Computed values

Compound & Symmetry & Theory & Result \\
\hline
Sr4Ag3As4 & P63/mmc & r2SCAN & conventional cell volume (Z = 2) 581.9 Å³ \\
C16H6N4O4 & P21 & HSE06+D3(BJ) & conventional cell volume 653.7 Å³; number of atoms in the cell 60; volume per atom 10.89 Å³ \\
Al1 Bi1 La4 Te2 & P4/mmm, no. 123 & r2SCAN & conventional cell volume (Z = 1) 278.3 Å³ \\
delta-dinickel silicide & - & r2SCAN+rVV10 & conventional cell volume (Z = 4) 126.8 Å³; volume per atom 10.57 Å³ \\
B2 In1 N3 & Cmc2$_1$, no. 36 & PBEsol & conventional cell volume 198.6 Å³; number of atoms in the cell 24; volume per atom 8.275 Å³ \\
MgCoSb & F-43m & r2SCAN-L & conventional cell volume (12 atoms) 216.8 Å³ \\
Ag1 I6 Na2 Y1 & R3, no. 146 & SOGGA & conventional cell volume (hexagonal axes) 1113 Å³; number of atoms in the cell 30; volume per atom 37.09 Å³ \\
W2Re2S3Se5 & P3m1 & PBE+D3(BJ) & conventional cell volume 222.8 Å³; number of formula units Z 1 \\
Au2 Lu1 & I4/mmm, no. 139 & vdW-DF-cx & conventional cell volume 116.2 Å³; number of formula units Z 2 \\
Ge2 Pt1 Ru1 Si2 & R-3m, no. 166 & r2SCAN & conventional cell volume (hexagonal axes, Z = 3) 295.1 Å³; volume per atom 16.39 Å³ \\
Al1 Ba3 Nb1 O7 & I4mm, no. 107 & SevenNet-l3i5 (machine-learned potential) & conventional cell volume (Z = 2) 367.4 Å³; volume per atom 15.31 Å³ \\
Hf3Sn3N8 & R-3m & PBEsol & conventional cell volume (hexagonal axes) 551.5 Å³; number of atoms in the cell 42 \\
ordered Sc$_{0.5}$Ga$_{0.5}$YN$_2$ & Cmmm, no. 65 & r2SCAN & conventional cell volume 206.8 Å³; number of atoms in the cell 16 \\
zinc-blende GaAs & F-43m & LDA & conventional cell volume 178.6 Å³; number of atoms in the cell 8 \\
N2 Nb1 Ti1 & Pmm2, no. 25 & PET-MAD-S 1.6 (machine-learned potential) & conventional cell volume 41.00 Å³; number of atoms in the cell 4; volume per atom 10.25 Å³ \\
Bi6 Mo1 O12 & R-3, no. 148 & r2SCAN & conventional cell volume (hexagonal axes, Z = 3) 877.2 Å³ \\